According to rigid-ion Morse (force field), BaAl2TiO6 (R-3) has a unit cell volume (hexagonal axes, Z = 3) of 411.4 Å³.
At the rVV10 level, trigonal ReS3SeV (P3m1, No. 156) shows a cell volume V of 108.9 Å³, a number of atoms in the cell of 6 and a volume per atom of 18.14 Å³.
According to SevenNet-0 (machine-learned potential), Lu6As3Sb2Bi (C2/m) has a unit cell volume (24 atoms) of 616.7 Å³.
According to PET-OMat-S (machine-learned potential), monoclinic CsK2Rb3Te4Tl2 (Pm, No. 6) has a cell volume V of 586.6 Å³ and a number of formula units Z of 1.
According to DFT-r2SCAN, monoclinic Bi2Np (P21/m, No. 11) has a cell volume V (6 atoms) of 183.6 Å³ and a volume per atom of 30.60 Å³.
According to DFT-r2SCAN, monoclinic F15Mg2Ti3 (P2/m, No. 10) has a volume of the conventional unit cell (20 atoms) of 299.8 Å³.
According to r2SCAN+rVV10, rhombohedral CaHgO2 (R-3m, No. 166) has a unit cell volume (hexagonal axes) of 203.4 Å³, a number of atoms in the cell of 12 and a volume per atom of 16.95 Å³.
According to DFT-PBE, EuAuSb (P63/mmc) has a unit-cell volume of 162.8 Å³ and a number of atoms in the cell of 6.
At the r2SCAN+U level, cubic AlMn3O6 (Ia-3, No. 206) shows a volume of the conventional unit cell of 801.6 Å³ and a number of formula units Z of 8.
At the mBEEF level, monoclinic Hg2Mg2SSe3 (Pm, No. 6) shows a volume of the conventional unit cell of 215.3 Å³ and a number of formula units Z of 1.
At the PET-MAD-S 1.6 (machine-learned potential) level, rhombohedral LiNaNbO6Ta (R3, No. 146) shows a unit cell volume (hexagonal axes, 30 atoms) of 340.0 Å³.
At the DFT-r2SCAN level, orthorhombic SnZn2Zr2 (Pmmm, No. 47) shows a cell volume V of 190.0 Å³, a number of formula units Z of 2 and a volume per atom of 19.00 Å³.
According to DFT-r2SCAN, orthorhombic In4LaNi (Cmcm, No. 63) has a unit cell volume (Z = 4) of 551.8 Å³.
According to PET-OMat-S (machine-learned potential), Zr2W2C3 (R-3m) has a unit cell volume (hexagonal axes) of 269.8 Å³ and a number of atoms in the cell of 21.
According to DFT-PBEsol, monoclinic AsIn5NP3 (Cm, No. 8) has a cell volume V of 470.8 Å³ and a number of formula units Z of 2.
At the DFT-HSE06 level, tetragonal AgCu2PSe4 (I-42m, No. 121) shows a volume of the unit cell of 352.9 Å³, a number of formula units Z of 2 and a volume per atom of 22.06 Å³.
At the DFT-PBEsol level, cubic In4S4Sn (Pa-3, No. 205) shows a volume of the unit cell of 1903 Å³, a number of formula units Z of 8 and a volume per atom of 26.43 Å³.
At the DFT-r2SCAN level, tetragonal Fe13O20Zr2 (I-4, No. 82) shows a volume of the unit cell of 1536 Å³ and a number of formula units Z of 4.
According to DFT-HSE06, Ag2In (Cm) has a cell volume of 233.0 Å³ and a number of atoms in the cell of 12.
At the DFT-PBE level, cubic STh (Fm-3m, No. 225) shows a volume of the conventional unit cell (Z = 4) of 186.8 Å³.
At the DFT-PBEsol level, Ba2Ge2AsP3 (C2) shows a volume of the conventional unit cell of 414.1 Å³ and a number of formula units Z of 2.
According to SevenNet-0 (machine-learned potential), cubic BaCaMgO6Te (F-43m, No. 216) has a unit cell volume (Z = 4) of 526.6 Å³.
At the DFT-r2SCAN level, wurtz-stannite Ag2CdS4Si shows a volume of the conventional unit cell (Z = 2) of 355.7 Å³.
At the PET-OMAD-S (machine-learned potential) level, rock-salt CsBr (Fm-3m) shows a volume of the unit cell (8 atoms) of 371.4 Å³.